| Compound | Space group | Method | Surface IP (HSE06) [eV] | E_vac − E_CBM (HSE06, most stable face) [eV] |
|---|---|---|---|---|
| In2SnBr6(0001) | R3 | HSE06, as a correction to r2SCAN+rVV10 | 6.54 | 3.94 |